Crystal; Symmetry; Functional; Result
NbTi3Si8; Pmm2; PET-OMat-S (machine-learned potential); "unit-cell volume 174.6 Å³; number of formula units Z 1; volume per atom 14.55 Å³"
KRb4AuO2Te; P4/mmm; HSE06; "unit-cell volume 301.5 Å³; number of formula units Z 1"
KSn3SbTe5; R3m; r²SCAN; "unit-cell volume (hexagonal axes, Z = 3) 1022 Å³; volume per atom 34.06 Å³"
RbGdSe2; R-3m; r²SCAN; unit-cell volume (hexagonal axes, Z = 3) 376.5 Å³
CaMgIn; P4/nmm; MS-PBEl; "unit-cell volume (Z = 2) 173.0 Å³; volume per atom 28.83 Å³"
Ti2Al3C4; P63/mmc; LDA; unit-cell volume (18 atoms) 184.7 Å³
GdOBr; P4/nmm; SevenNet-l3i5+D3(BJ) (machine-learned potential); "unit-cell volume 121.0 Å³; number of atoms in the cell 6"
Hf2VCo3; R-3m; r²SCAN; unit-cell volume (hexagonal axes, 18 atoms) 248.6 Å³
Y5Al2O2; Imma; PBEsol; "unit-cell volume 797.8 Å³; number of atoms in the cell 36; volume per atom 22.16 Å³"
Mg7Ti; Fm-3m; EAM (force field); "unit-cell volume 695.0 Å³; number of atoms in the cell 32"
Ta5Mn4Ni; P4/mmm; PBEsol; "unit-cell volume 139.1 Å³; number of atoms in the cell 10"
ordered Ga1.5Al0.5S3; R3; PBEsol; "unit-cell volume (hexagonal axes) 531.5 Å³; number of atoms in the cell 30; volume per atom 17.72 Å³"
InGa3N4; Pmn21; r²SCAN; "unit-cell volume 197.8 Å³; number of formula units Z 2; volume per atom 12.36 Å³"
ordered In0.8Ga0.2As0.8Sb0.2; R3m; PET-OMAD-S (machine-learned potential); "unit-cell volume (hexagonal axes) 849.3 Å³; number of atoms in the cell 30"
double perovskite barium zinc tungstate; -; r²SCAN; "unit-cell volume (40 atoms) 536.8 Å³; volume per atom 13.42 Å³"
Ge3SSe5; P3m1; rVV10; "unit-cell volume 209.2 Å³; number of atoms in the cell 9"